{"compound": "Fr6I2Cl3", "space_group": "C2/m, monoclinic", "method": "r2SCAN+rVV10", "energy above the convex hull [meV atom⁻¹]": 76, "Fermi-level density of states [per eV per atom]": 0.13, "Sommerfeld constant without mass enhancement [mJ/(mol K²)]": 3.4, "ρ [g/cm^3]": 4.65, "formation enthalpy with spin-orbit coupling [eV per atom]": -1.792}
{"compound": "intermetallic CrMnFeAl", "space_group": "R3m, rhombohedral", "method": "r2SCAN", "energy above the convex hull [meV atom⁻¹]": 160, "atomisation energy per atom [eV per atom]": 3.76, "Fermi-level density of states [per eV per atom]": 0.48, "Sommerfeld constant without mass enhancement [mJ/(mol K²)]": 4.52, "ρ [g/cm^3]": 6.11}